[DFT-HSE06] Er(ClO4)3 (space group P63/m) (remark: 4f levels left out): calculated E_g = 7.26 eV
[DFT-r2SCAN] B2 ScPt: calculated E_g = 0.00 eV; vs observed: band gap 0 eV (CsCl type, a metal, no gap)